First-principles data

When LiScGeO4 in Pnma is calculated with r2SCAN, the electron–LO-phonon coupling constant αe is 2.35, the electron-polaron binding energy Eb is 178 meV, the electron-polaron mass m_pol is 1.0 mₑ, the Fröhlich α (holes) is 5.48 and the average longitudinal optical (LO) phonon energy is 73 meV. We ran r2SCAN on sodium hexanitritorhodate(III) in No. 166 and found that its electron–LO-phonon coupling constant αe is 9.89, its Fröhlich α (holes) is 5.53 and its average longitudinal optical (LO) phonon energy is 39 meV. When FeSr2H6 in No. 225 is calculated with r2SCAN, the electron–LO-phonon coupling constant αe is 2.98, the electron-polaron binding energy Eb is 141 meV, the electron-polaron mass m_pol is 2.4 mₑ and the average longitudinal optical (LO) phonon energy is 45 meV. When tetradymite (Bi2Te2S) in No. 166 is calculated with r²SCAN+rVV10 and r²SCAN, the electron–LO-phonon coupling constant αe is 0.328, the electron-polaron binding energy Eb is 6.8 meV, the electron-polaron mass m_pol is 0.12 mₑ, the Fröhlich α (holes) is 0.458, the binding energy of the hole polaron is 9.5 meV and the hole polaron effective mass is 0.24 mₑ.